With r2SCAN, we obtain for Cu8Rh3Sr3 (Immm, No. 71) a states at the Fermi level of 0.48 per eV per atom.
With MACE-MPA-0 (machine-learned potential), we obtain for the (10-10) surface of Zr3Ti3SiAs2 (P-62m) (17.9 Å film) a surface energy of 1.64 J/m2.